Simulation summary

compound	symmetry	system	method	remark	result
Be5Ti	P6/mmm	-	PET-OMAD-S (machine-learned potential)	-	formation energy -0.2 eV per atom
CuScTeO6	P42nm	-	r2SCAN meta-GGA	-	Curie Weiss temperature -80 K
Hf3PdPt2ZnIn2	Amm2	-	r2SCAN meta-GGA	-	interband ε2 (0.5 eV) 11; interband ε2 (0.75 eV) 23; interband ε2 (1 eV) 27; interband ε2 (1.25 eV) 22; interband ε2 (1.5 eV) 19; interband ε2 (2 eV) 29
Pd2Hg2Al	Cmmm	-	r2SCAN meta-GGA	-	formation energy -0.5 eV per atom
SrMgCd2F8	P2/m	-	r2SCAN meta-GGA	-	energy above hull 77 meV/atom; cohesive energy 4.25 eV/atom; density 4.58 g/cm³
LaNiAs2	I-4m2	-	r2SCAN meta-GGA	-	unscreened plasma energy of free electrons 3.97 eV; lowest plasmon 15.39 eV; sunlight absorbed by an opaque piece 52 %; daylight through a 10 nm film 29 %; width of hyperbolic range 0.00 eV; mean interband ε2 from 800 to 2500 nm 19
Ni8CuB2	C2/m	-	r2SCAN meta-GGA	-	states at the Fermi level 0.94 per eV per atom
zincblende ZnSe	F-43m	vacant Se site complexed with Cl on the Se site	HSE06 hybrid DFT	the host may rearrange around Cl_Se–v_Se(+1); the host may rearrange around Cl_Se–v_Se(-1)	transition level above valence band (+1/-1) 2.02 eV; transition level below conduction band (+1/-1) 0.39 eV
LaOF(001) on a Mo2N(001) substrate	-	-	r2SCAN+rVV10	this method missed its lab check	static permittivity of the film's bulk crystal along the normal 10.7; electronic permittivity of the film's bulk crystal along the normal 3.15
HfZr4Fe5	P4/mmm	-	r2SCAN meta-GGA	-	mean Bader basin volume (Hf) 14.3 Å³; mean Bader basin volume (Zr) 14.3 Å³; mean Bader basin volume (Fe) 17.7 Å³
CaAu10Ga2	Fmmm	-	r2SCAN meta-GGA	-	states at Fermi level with spin-orbit coupling 0.28 per eV per atom
Rh5CuIn4	P4/mmm	-	r2SCAN meta-GGA	-	permittivity at 633 nm (ε1) -1.7; permittivity at 633 nm (ε2) 18
Cs3Pm(PO4)2	P-3m1	-	r2SCAN meta-GGA	4f levels left out	energy above hull 0.0 meV/atom; density 4.74 g/cm³
Cs3OsO5	Cmcm	-	r2SCAN meta-GGA	-	net magnetic moment 0.0 μB per atom
LaRh2Cu2B	Cmm2	-	r2SCAN meta-GGA	-	formation energy -0.5 eV per atom
BaAu	Pnma	-	r2SCAN meta-GGA	-	plasma energy 2.9 eV; root mean square Fermi speed 0.40 ×10⁶ m/s; coupling weighted logarithmic mean phonon energy 6.3 meV; coupling weighted root mean square phonon energy 7.5 meV; lambda times mean square phonon energy 20 meV²; phonon energy below which half of lambda lies 6.4 meV